DFT results

crystal; space group; method; result; expt.
Rb2NaBiCl6; Fm-3m; r²SCAN+rVV10; "density ρ 3.35 g cm⁻³; decomposition energy (negative if stable) 34 meV atom⁻¹; atomization energy per atom 3.19 eV per atom"; -
ordered Cd0.5Zn0.5Cl2; Pmn21; r²SCAN+rVV10; "density ρ 3.72 g cm⁻³; atomization energy per atom 2.75 eV per atom"; -
BaV2O4; P21/m; r²SCAN; "density ρ 5.27 g cm⁻³; decomposition energy (negative if stable) 50 meV atom⁻¹; atomization energy per atom 6.02 eV per atom"; -
LiIr; Fd-3m; PBE; "density ρ 12.54 g cm⁻³; atomization energy per atom 4.59 eV per atom; N(E_F) 0.75 per eV per atom"; -
chlorate of potash; R3m; PBE; "density ρ 2.22 g cm⁻³; decomposition energy (negative if stable) 78 meV atom⁻¹; atomization energy per atom 3.06 eV per atom"; KClO3 (P21/m): density 2320 kg/m³ (298 K)
Rh6AgGe3As; P-6m2; r²SCAN; "density ρ 10.22 g cm⁻³; atomization energy per atom 4.99 eV per atom; N(E_F) 0.358 per eV per atom"; -
HfCuSi2; P4/nmm; r²SCAN; "density ρ 8.22 g cm⁻³; decomposition energy (negative if stable) 8 meV atom⁻¹; atomization energy per atom 5.37 eV per atom; N(E_F) 0.34 per eV per atom"; -
LuRh2In; Fm-3m; r²SCAN; "density ρ 11.84 g cm⁻³; decomposition energy (negative if stable) 7 meV atom⁻¹; atomization energy per atom 5.25 eV per atom; N(E_F) 0.23 per eV per atom"; -
lanthanum zinc titanate; R-3; r²SCAN; "density ρ 6.59 g cm⁻³; decomposition energy (negative if stable) 10 meV atom⁻¹; atomization energy per atom 6.37 eV per atom"; -
LiIn4F5; I4/m; r²SCAN; "density ρ 5.58 g cm⁻³; decomposition energy (negative if stable) 81 meV atom⁻¹; atomization energy per atom 3.62 eV per atom"; -
B2 HfRu; Pm-3m; r²SCAN; "density ρ 13.77 g cm⁻³; atomization energy per atom 7.19 eV per atom; N(E_F) 0.17 per eV per atom"; -
PbTiF6; R-3; r²SCAN; "density ρ 5.91 g cm⁻³; atomization energy per atom 4.88 eV per atom"; -
RbB(OH)4; I-4; r²SCAN+rVV10; "density ρ 2.72 g cm⁻³; decomposition energy (negative if stable) 10 meV atom⁻¹; atomization energy per atom 4.45 eV per atom"; -
Ag2Hg3I8; P-42m; r²SCAN+D4; "density ρ 5.75 g cm⁻³; decomposition energy (negative if stable) 21 meV atom⁻¹"; -
V2OCl2; P-6m2; r²SCAN+rVV10; "density ρ 3.83 g cm⁻³; atomization energy per atom 4.89 eV per atom"; -
Cs2NaOsO6; Fmm2; r²SCAN; "density ρ 5.62 g cm⁻³; decomposition energy (negative if stable) 58 meV atom⁻¹; atomization energy per atom 4.17 eV per atom"; -
KNaZrTe3; P21/m; r²SCAN+rVV10; "density ρ 4.10 g cm⁻³; atomization energy per atom 3.69 eV per atom"; -
Cs2ZnSiTe4; C2; r²SCAN; "density ρ 4.38 g cm⁻³; decomposition energy (negative if stable) -8 meV atom⁻¹; atomization energy per atom 2.87 eV per atom"; -
beryllium; P63/mmc; PBEsol; "density ρ 1.911 g cm⁻³; mean NN distance 2.206 Å; unit-cell parameter a 2.253 Å; lattice parameter c 3.564 Å; ⟨d_NN⟩ (Be site, 12-fold coordination) 2.229 Å"; density 1.848 g/cm³ (α, hexagonal, 293 K), a = 2.286, c = 3.584 Å (hex)
CsRb2TlSe2; Pmn21; r²SCAN+rVV10; "density ρ 5.05 g cm⁻³; atomization energy per atom 2.79 eV per atom"; -
calcite CaCO3; R-3c; r²SCAN; "density ρ 2.71 g cm⁻³; decomposition energy (negative if stable) -223 meV atom⁻¹; atomization energy per atom 6.08 eV per atom"; density 2.71 g/cm³ (trigonal (marble)), cohesive energy 2850 kJ/mol (standard enthalpy of atomization)
RbNa2HSe2; I4mm; PBE; "density ρ 2.97 g cm⁻³; decomposition energy (negative if stable) 45 meV atom⁻¹; atomization energy per atom 2.58 eV per atom"; -
AlCrCl6; R3; r²SCAN+U+rVV10; "density ρ 2.74 g cm⁻³; decomposition energy (negative if stable) -3 meV atom⁻¹"; -
ordered Nb0.5Ta0.5Mo; Fm-3m; PBEsol; "density ρ 11.85 g cm⁻³; mean NN distance 2.767 Å; unit-cell parameter a 6.390 Å; ⟨d_NN⟩ (Ta site, 8-fold coordination) 2.767 Å"; -